Crystal & Symmetry & Method & Seebeck coefficient at zero doping and T = 900 K [uV/K] \\
\hline
silver gold fluoride AgAuF6 & R-3, No. 148 & HSE06 with spin–orbit coupling & 189 \\